Calculations on In(101)/brookite-type TiO2(110) with r²SCAN+rVV10 (remark: this method failed a lab check: a work of adhesion's change between two substrates) yield a work of separation (WoS) of 0.580 J/m2, an adhesion work (no more than twice the surface energy of the metal) of 0.582 J/m2 and a Young contact angle θY of 82.7 deg.
Calculations on monoclinic Al2O3(100) on trigonal BaZnO2(01-12) with r²SCAN+rVV10 yield a work of interfacial separation of 1.37 J/m2, a shortest nearest-neighbour distance across the interface of 1.76 Å and a dipole potential step across the interface of 0.449 eV.
Calculations on P4132 Nb3Al2C(110) on I41/amd YSi2(001) with r²SCAN+rVV10 yield a work of interfacial separation of 3.07 J/m2, a shortest nearest-neighbour distance across the interface of 2.36 Å and a contact potential difference of -0.61 eV.
With r²SCAN+rVV10, we obtain for hexagonal Be(0001) on trigonal CaMg2Bi2(0001) (remark: this method failed a lab check: work of separation) a work of interfacial separation of 1.10 J/m2.
With r²SCAN+rVV10, we obtain for monoclinic Nb2Se(001) on rhombohedral RbSmS2(0001) (remark: this method failed a lab check: work of separation) a work of interfacial separation of 0.350 J/m2.
Calculations on hexagonal Pd2Si(11-21) on perovskite YScO3(110) with r²SCAN+rVV10 (remark: this method failed a lab check: work of separation) yield a work of interfacial separation of 1.35 J/m2.
Calculations on trigonal BeF2(10-10) on rhombohedral Ga2O3(10-11) with r²SCAN+rVV10 yield a work of interfacial separation of 1.35 J/m2, a shortest nearest-neighbour distance across the interface of 1.58 Å and a dipole potential step across the interface of 0.442 eV.
Calculations on F-43m CuBr(110) on P-4m2 AlInP2(112) [zincblende (110)], fit 2 with r²SCAN+rVV10 yield a work of separation (WoS) of 1.15 J/m2, a smallest atom-to-atom distance between the two slabs of 2.17 Å and a potential energy step across the interfacial dipole layer of -0.16 eV.
Calculations on F-43m AlAs(110) on Pnma SnSe(100) with r²SCAN+rVV10 yield a work of interfacial separation of 0.339 J/m2, a shortest nearest-neighbour distance across the interface of 2.50 Å and a dipole potential step across the interface of 0.572 eV.
With r²SCAN+rVV10, we obtain for cubic Fe4N(100) on D022 NbGa3(001) a work of interfacial separation of 4.60 J/m2, a shortest nearest-neighbour distance across the interface of 2.56 Å and a contact potential difference of -0.209 eV.
With r²SCAN+rVV10, we obtain for half-Heusler YNiSb(110) on zircon-type HfSiO4(101) a work of interfacial separation of 1.56 J/m2, a shortest nearest-neighbour distance across the interface of 2.34 Å and a dipole potential step across the interface of 1.06 eV.
With r²SCAN+rVV10, we obtain for Fm-3m Al(111) on Pm-3m ScPt(111), fit 4 a work of interfacial separation of 2.97 J/m2, a shortest nearest-neighbour distance across the interface of 2.38 Å and a contact potential difference of -0.238 eV.
Calculations on tetragonal WO3(001) on rock-salt KF(100) with r²SCAN+rVV10 yield a work of interfacial separation of 0.132 J/m2, a shortest nearest-neighbour distance across the interface of 3.07 Å and a dipole potential step across the interface of 0.324 eV.
With r²SCAN+rVV10, we obtain for Bi(0001)/C54-type TiSi2(010) a work of separation (WoS) of 0.87 J/m2, an adhesion work (no more than twice the surface energy of the metal) of 0.62 J/m2, a Young contact angle θY of 0 deg and an interface spacing of 2.06 Å.
With r²SCAN+rVV10, we obtain for tetragonal Ca4As2O(001) on tetragonal AgYTe2(001) a work of interfacial separation of 0.470 J/m2, a shortest nearest-neighbour distance across the interface of 3.08 Å and a dipole potential step across the interface of -0.786 eV.
With r²SCAN+rVV10, we obtain for trigonal Ta2C(01-11) on tetragonal TiAlN2(110) [rock salt (100)] a work of interfacial separation of 2.65 J/m2, a shortest nearest-neighbour distance across the interface of 2.18 Å and a contact potential difference of 2.02 eV.
With r²SCAN+rVV10, we obtain for cubic GeTe(100) on cubic SiGe(110) a work of interfacial separation of 1.33 J/m2, a shortest nearest-neighbour distance across the interface of 2.39 Å and a dipole potential step across the interface of -0.20 eV.
With r²SCAN+rVV10, we obtain for cubic Fe(100) on orthorhombic SrSnO3(010) (remark: this method failed a lab check: work of separation) a work of interfacial separation of 2.46 J/m2.
Calculations on tetragonal MgF2(100) on cubic CdTe(100), coincidence cell 2 with r²SCAN+rVV10 yield a work of interfacial separation of 0.347 J/m2, a shortest nearest-neighbour distance across the interface of 2.50 Å and a dipole potential step across the interface of 0.252 eV.
With r²SCAN+rVV10, we obtain for cubic TaN(100) on tetragonal CuAl2(211) a work of interfacial separation of 2.20 J/m2, a shortest nearest-neighbour distance across the interface of 2.56 Å and a contact potential difference of -1.17 eV.
Calculations on R-3m Sb2Te3(0001) on Fm-3m MgO(100) with r²SCAN+rVV10 yield a work of interfacial separation of 0.32 J/m2, a shortest nearest-neighbour distance across the interface of 3.41 Å and a dipole potential step across the interface of 0.08 eV.
Calculations on hexagonal TlInS2(0001) on TiO2(101) (I41/amd) with r²SCAN+rVV10 yield a work of interfacial separation of 0.232 J/m2, a shortest nearest-neighbour distance across the interface of 2.88 Å and a dipole potential step across the interface of -0.740 eV.
Calculations on Pd(001)/Ca-terminated CaTiO3(010) with r²SCAN+rVV10 (remark: this method failed a lab check: a work of adhesion's change between two substrates) yield a work of separation (WoS) of 1.23 J/m2, an adhesion work (no more than twice the surface energy of the metal) of 1.23 J/m2 and a Young contact angle θY of 115 deg.
Calculations on tetragonal KrF2(101) on orthorhombic Cu2CdGeS4(010) with r²SCAN+rVV10 yield a work of interfacial separation of 0.94 J/m2, a shortest nearest-neighbour distance across the interface of 1.78 Å and a dipole potential step across the interface of 2.37 eV.
With r²SCAN+rVV10, we obtain for rhombohedral AlF3(01-12) on cubic CaO(100) a work of interfacial separation of 0.368 J/m2, a shortest nearest-neighbour distance across the interface of 2.40 Å and a dipole potential step across the interface of 0.0230 eV.
With r²SCAN+rVV10, we obtain for Cmcm ZrSi(010) on R-3m CuAlO2(01-12) (remark: this method failed a lab check: work of separation) a work of interfacial separation of 1.22 J/m2.
Calculations on cubic SrO(100) on ferroelectric orthorhombic HfO2(100) with r²SCAN+rVV10 yield a work of interfacial separation of 1.42 J/m2, a shortest nearest-neighbour distance across the interface of 2.14 Å and a dipole potential step across the interface of -3.17 eV.
Calculations on hexagonal LiO(10-10) on tetragonal AlInP2(100) [zincblende (110)] with r²SCAN+rVV10 yield a work of interfacial separation of 0.316 J/m2, a shortest nearest-neighbour distance across the interface of 2.26 Å and a dipole potential step across the interface of -1.29 eV.
Calculations on cubic NiAl(110) on rhombohedral BaTiO3(11-20), coincidence cell 2 with r²SCAN+rVV10 (remark: this method failed a lab check: work of separation) yield a work of interfacial separation of 1.23 J/m2.
With r²SCAN+rVV10, we obtain for hexagonal Mg(10-10) on orthorhombic GdAlO3(110) (remark: this method failed a lab check: work of separation) a work of interfacial separation of 1.24 J/m2.
With r²SCAN+rVV10, we obtain for cubic TaC(100) on Ruddlesden-Popper Ba2ZrS4(001) (remark: this method failed a lab check: work of separation) a work of interfacial separation of 0.77 J/m2.
Calculations on Fm-3m TiN(100) on R-3m GaGeTe(0001) with r²SCAN+rVV10 (remark: this method failed a lab check: work of separation) yield a work of interfacial separation of 0.478 J/m2.